Calculations on the neutral Te vacancy in Sr9In2As6Te3 [#39] with r²SCAN+rVV10 yield a net magnetic moment of the vacancy supercell relative to the pristine supercell of 0.90 μ_B. Calculations on a neutral Mn vacancy in MnPd3 [P4/mmm] with r²SCAN yield a net magnetic moment of the vacancy supercell relative to the pristine supercell of 5.07 μ_B.